Computed values

## YBO$_2$Se [#36], silicon at the boron position
r2SCAN with HSE06 band edges results
ZPL of the conduction-band-to-defect transition (initial charge state 0): 1.65 eV
Franck–Condon shift for electron capture at charge 0: 1.21 eV

## Na$_2$SiMoN$_4$ [#82]
DFT-HSE06 results
calculated electronic band gap: 3.50 eV

## Au$_3$Cu$_4$Pt [#139]
DFT-r2SCAN results
L* (CIELAB colour): 84
CIE a*: 0.00
b* coordinate in CIELAB colour space: 8
C*: 8

## MgLaNaPoO$_6$ [#11]
DFT-r2SCAN results
electric field gradient V$_{zz}$ at Po: -5.94 ×10²¹ V/m²
polonium electric field gradient (EFG) asymmetry parameter: 0.26